Calculated properties

| compound | space group | theory | result |
|---|---|---|---|
| Al4PdBa | Cmcm | r²SCAN | Pd–Al nearest-neighbor distance 2.44 Å; shortest Al–Al distance 2.67 Å; Ba–Al nearest-neighbor distance 3.25 Å |
| Cu2TlF8 | I422 | r²SCAN | Cu–F nearest-neighbor distance 1.82 Å; Tl–F nearest-neighbor distance 2.26 Å |
| Mn21W2C6 | Fm-3m | r²SCAN | Mn–C nearest-neighbor distance 2.07 Å; shortest Mn–Mn distance 2.40 Å; W–Mn nearest-neighbor distance 2.48 Å |
| Au6Cu2Pt | C2/m | r²SCAN | shortest Cu–Cu distance 2.66 Å; Cu–Au nearest-neighbor distance 2.67 Å; Pt–Au nearest-neighbor distance 2.85 Å |
| ZnInF5·7H2O | P-1 | r²SCAN+rVV10 | O–H nearest-neighbor distance 0.97 Å; H–F nearest-neighbor distance 1.60 Å; Zn–O nearest-neighbor distance 2.03 Å; In–F nearest-neighbor distance 2.06 Å |
| Sc3Na3TeSe8 | R-3m | r²SCAN+rVV10 | Sc–Se nearest-neighbor distance 2.71 Å; Te–Se nearest-neighbor distance 2.79 Å; Na–Se nearest-neighbor distance 2.96 Å |
| Au5Ag4Pd4 | I4/m | r²SCAN | shortest Pd–Pd distance 2.78 Å; Pd–Au nearest-neighbor distance 2.81 Å; Ag–Au nearest-neighbor distance 2.82 Å |
| spinel CdY2Se4 | - | r²SCAN+rVV10 | Cd–Se nearest-neighbor distance 2.65 Å; Y–Se nearest-neighbor distance 2.85 Å |
| Ra2CdMoO6 | Fm-3m | r²SCAN | Mo–O nearest-neighbor distance 1.93 Å; Cd–O nearest-neighbor distance 2.30 Å; Ra–O nearest-neighbor distance 2.99 Å |
| Sn2AlBa3O9 | P-3m1 | r²SCAN | Al–O nearest-neighbor distance 1.95 Å; Sn–O nearest-neighbor distance 2.06 Å; Ba–O nearest-neighbor distance 2.85 Å |
| V3Nb2Fe3Li4O16 | P1 | r²SCAN+U | Li–O nearest-neighbor distance 1.80 Å; Nb–O nearest-neighbor distance 1.91 Å; V–O nearest-neighbor distance 1.93 Å; Fe–O nearest-neighbor distance 1.95 Å |
| Mn2Ge | P63/mmc | r²SCAN | Mn–Ge nearest-neighbor distance 2.50 Å; shortest Mn–Mn distance 2.67 Å |